DFT (r2SCAN) gives C1 Mn1 Sc2 Zn1 in P4/mmm, #123 a ΔE_hull of 0.0 meV atom⁻¹, an atomization energy per atom of 4.56 eV/atom, a N(E_F) of 0.51 per eV per atom, a γ_bare of 6.00 mJ/(mol K²) and a D_calc of 4.64 g/cm3.

DFT (r2SCAN) gives Co1 Hf1 Ru1 Sc1 in F-43m, #216 a ΔE_hull of 22 meV atom⁻¹, an atomization energy per atom of 5.92 eV/atom, a N(E_F) of 0.29 per eV per atom, a γ_bare of 2.76 mJ/(mol K²), a D_calc of 9.88 g/cm3 and a formation energy with SOC of -0.573 eV/atom.

DFT (r2SCAN) gives Ni2 P2 Zn1 in C2/m, #12 a ΔE_hull of 99 meV atom⁻¹, an atomization energy per atom of 3.84 eV/atom, a N(E_F) of 0.40 per eV per atom, a γ_bare of 4.75 mJ/(mol K²) and a D_calc of 6.27 g/cm3.

DFT (r2SCAN) gives Ga6 Pr1 in P4/nbm, #125 a ΔE_hull of 0.0 meV atom⁻¹, a N(E_F) of 0.13 per eV per atom, a γ_bare of 2.10 mJ/(mol K²) and a D_calc of 6.68 g/cm3.

DFT (r2SCAN) gives Li3 Pd1 Pu2 Se6 in C2/m, #12 a ΔE_hull of 75 meV atom⁻¹, an atomization energy per atom of 3.89 eV/atom, a N(E_F) of 0.13 per eV per atom, a γ_bare of 3.6 mJ/(mol K²), a D_calc of 6.74 g/cm3 and a formation energy with SOC of -1.337 eV/atom.

DFT (r2SCAN) predicts that Al1 Pt9 V2 in P4/mmm, #123 has a ΔE_hull of 3 meV atom⁻¹, an atomization energy per atom of 5.94 eV/atom, a N(E_F) of 0.61 per eV per atom, a γ_bare of 17.2 mJ/(mol K²), a D_calc of 17.65 g/cm3 and a formation energy with SOC of -0.579 eV/atom.

DFT (r2SCAN) predicts that ordered In0.5Ga0.5 in Pmmm, #47 has a ΔE_hull of 105 meV atom⁻¹, an atomization energy per atom of 2.51 eV/atom, a N(E_F) of 0.39 per eV per atom, a γ_bare of 0.92 mJ/(mol K²) and a D_calc of 6.92 g/cm3.

DFT (r2SCAN) gives Ga9 Mg1 Zr2 in P4/mmm, #123 a ΔE_hull of 71 meV atom⁻¹, an atomization energy per atom of 3.54 eV/atom, a N(E_F) of 0.41 per eV per atom, a γ_bare of 11.5 mJ/(mol K²) and a D_calc of 6.70 g/cm3.

DFT (r2SCAN) predicts that Ag5 Ba1 Y4 in P4/mmm, #123 has a ΔE_hull of 28 meV atom⁻¹, an atomization energy per atom of 3.57 eV/atom, a N(E_F) of 0.70 per eV per atom, a γ_bare of 16.6 mJ/(mol K²) and a D_calc of 6.74 g/cm3.

DFT (r2SCAN) gives Zr4BiAsP2 in P-6m2 a ΔE_hull of 5 meV atom⁻¹, an atomization energy per atom of 5.64 eV/atom, a N(E_F) of 0.24 per eV per atom, a γ_bare of 4.56 mJ/(mol K²), a D_calc of 7.13 g/cm3 and a formation energy with SOC of -1.300 eV/atom.

DFT (r2SCAN) gives Ca1 In6 Pd4 in P-6m2, #187 a ΔE_hull of 49 meV atom⁻¹, an atomization energy per atom of 3.56 eV/atom, a N(E_F) of 0.34 per eV per atom, a γ_bare of 8.8 mJ/(mol K²) and a D_calc of 8.37 g/cm3.

DFT (r2SCAN) predicts that Au3 Ca1 Mg2 in P4/mmm, #123 has a ΔE_hull of 23 meV atom⁻¹, an atomization energy per atom of 3.30 eV/atom, a N(E_F) of 0.36 per eV per atom, a γ_bare of 5.10 mJ/(mol K²), a D_calc of 9.67 g/cm3 and a formation energy with SOC of -0.678 eV/atom.

DFT (r2SCAN) gives Au2 Mg7 Sn1 in I4/mmm, #139 a ΔE_hull of 40 meV atom⁻¹, an atomization energy per atom of 2.57 eV/atom, a N(E_F) of 0.31 per eV per atom, a γ_bare of 7.3 mJ/(mol K²), a D_calc of 5.22 g/cm3 and a formation energy with SOC of -0.380 eV/atom.

DFT (r2SCAN) gives Ge1 La6 Mg23 in Fm-3m, #225 a ΔE_hull of 0.0 meV atom⁻¹, an atomization energy per atom of 2.42 eV/atom, a N(E_F) of 0.65 per eV per atom, a γ_bare of 45.6 mJ/(mol K²) and a D_calc of 3.08 g/cm3.

DFT (r2SCAN) predicts that Mg3Pt12Al in P4/mmm has a ΔE_hull of 4 meV atom⁻¹, an atomization energy per atom of 5.45 eV/atom, a N(E_F) of 0.82 per eV per atom, a γ_bare of 30.9 mJ/(mol K²), a D_calc of 16.84 g/cm3 and a formation energy with SOC of -0.619 eV/atom.

r2SCAN+rVV10 predicts that As1 In2 in P-3m1, #164 has a ΔE_hull of 68 meV atom⁻¹, an atomization energy per atom of 2.96 eV/atom, a N(E_F) of 0.30 per eV per atom, a γ_bare of 2.10 mJ/(mol K²) and a D_calc of 6.77 g/cm3.

DFT (r2SCAN) gives In1 Pd8 V2 in C2/m, #12 a ΔE_hull of 46 meV atom⁻¹, an atomization energy per atom of 4.38 eV/atom, a N(E_F) of 0.73 per eV per atom, a γ_bare of 19.0 mJ/(mol K²) and a D_calc of 10.65 g/cm3.

DFT (r2SCAN) gives ordered MnSb0.5As0.5 in P-6m2, #187 a ΔE_hull of 38 meV atom⁻¹, an atomization energy per atom of 3.27 eV/atom, a N(E_F) of 0.42 per eV per atom, a γ_bare of 1.98 mJ/(mol K²), a D_calc of 6.49 g/cm3 and a formation energy with SOC of -0.303 eV/atom.

DFT (r2SCAN) predicts that C1 N1 P1 Ti3 in P-3m1, #164 has a ΔE_hull of 65 meV atom⁻¹, an atomization energy per atom of 6.35 eV/atom, a N(E_F) of 0.22 per eV per atom, a γ_bare of 3.18 mJ/(mol K²) and a D_calc of 4.84 g/cm3.

DFT (r2SCAN) gives Co2 Zr3 in C2/m, #12 a ΔE_hull of 63 meV atom⁻¹, an atomization energy per atom of 5.50 eV/atom, a N(E_F) of 0.73 per eV per atom, a γ_bare of 8.60 mJ/(mol K²) and a D_calc of 7.24 g/cm3.

r2SCAN+U gives tetragonal SrCrO3 in P4/mmm a ΔE_hull of 46 meV atom⁻¹, a N(E_F) of 0.57 per eV per atom, a γ_bare of 6.70 mJ/(mol K²) and a D_calc of 5.60 g/cm3.

DFT (r2SCAN) gives C1 Hf1 In1 Ti1 in P-3m1, #164 a ΔE_hull of 24 meV atom⁻¹, an atomization energy per atom of 6.05 eV/atom, a N(E_F) of 0.27 per eV per atom, a γ_bare of 2.52 mJ/(mol K²), a D_calc of 8.97 g/cm3 and a formation energy with SOC of -0.786 eV/atom.

DFT (r2SCAN) predicts that Al1 Cu2 La1 Sn1 in P4/nmm, #129 has a ΔE_hull of 41 meV atom⁻¹, an atomization energy per atom of 4.21 eV/atom, a N(E_F) of 0.40 per eV per atom, a γ_bare of 4.65 mJ/(mol K²), a D_calc of 6.84 g/cm3 and a formation energy with SOC of -0.496 eV/atom.

DFT (r2SCAN) gives Ge2 Hf1 Zr2 in P4/mbm, #127 a ΔE_hull of 0.0 meV atom⁻¹, an atomization energy per atom of 5.96 eV/atom, a N(E_F) of 0.72 per eV per atom, a γ_bare of 8.55 mJ/(mol K²), a D_calc of 8.73 g/cm3 and a formation energy with SOC of -0.863 eV/atom.

DFT (r2SCAN) gives Y2Ag2Ga3 in Cmcm a ΔE_hull of 43 meV atom⁻¹, an atomization energy per atom of 3.75 eV/atom, a N(E_F) of 0.62 per eV per atom, a γ_bare of 10.22 mJ/(mol K²) and a D_calc of 6.98 g/cm3.

DFT (r2SCAN) gives Ga16 Rh7 Ti6 in Fm-3m, #225 a ΔE_hull of 64 meV atom⁻¹, an atomization energy per atom of 4.45 eV/atom, a N(E_F) of 0.48 per eV per atom, a γ_bare of 32.8 mJ/(mol K²) and a D_calc of 8.02 g/cm3.

DFT (r2SCAN) gives Co1 Ni2 Sn4 in C2/m, #12 a ΔE_hull of 47 meV atom⁻¹, an atomization energy per atom of 3.94 eV/atom, a N(E_F) of 0.50 per eV per atom, a γ_bare of 8.19 mJ/(mol K²), a D_calc of 8.76 g/cm3 and a formation energy with SOC of -0.071 eV/atom.

DFT (r2SCAN) gives Ag3 Sn4 in C2/m, #12 a ΔE_hull of 112 meV atom⁻¹, an atomization energy per atom of 2.98 eV/atom, a N(E_F) of 0.41 per eV per atom, a γ_bare of 6.72 mJ/(mol K²), a D_calc of 7.86 g/cm3 and a formation energy with SOC of 0.114 eV/atom.

DFT (r2SCAN) gives Cd1 F6 Na3 in R-3, #148 a ΔE_hull of 34 meV atom⁻¹, an atomization energy per atom of 3.45 eV/atom, a N(E_F) of 0.66 per eV per atom, a γ_bare of 15.5 mJ/(mol K²) and a D_calc of 3.37 g/cm3.

DFT (r2SCAN) predicts that PrAgAl2 in R-3m has a ΔE_hull of 16 meV atom⁻¹, a N(E_F) of 0.55 per eV per atom, a γ_bare of 5.20 mJ/(mol K²) and a D_calc of 6.05 g/cm3.

DFT (r2SCAN) predicts that Fe2 Ga9 in P2_1/c, #14 has a ΔE_hull of 72 meV atom⁻¹, an atomization energy per atom of 3.17 eV/atom, a N(E_F) of 0.29 per eV per atom, a γ_bare of 7.6 mJ/(mol K²) and a D_calc of 7.09 g/cm3.

DFT (r2SCAN) predicts that YFeSi in Pnma has a ΔE_hull of 79 meV atom⁻¹, an atomization energy per atom of 5.01 eV/atom, a N(E_F) of 0.39 per eV per atom, a γ_bare of 2.76 mJ/(mol K²) and a D_calc of 5.31 g/cm3.